First-principles data

compound; space group; case; experimental value; method; result
hcp hafnium; #194; under 4 GPa pressure; -; r²SCAN; "ρ0λ within the basal plane 15.20 10⁻¹⁶ Ω m²; bulk resistivity × MFP, c direction 11.71 10⁻¹⁶ Ω m²"
RhSbTe; #29; -; RhSbTe (pyrite type): density = 8.96 g/cm³ (298 K, X-ray density); r²SCAN; "ρ 8.72 g/cm3; E_hull (compound itself excluded from the hull) -73 meV per atom; E_coh 3.98 eV atom⁻¹"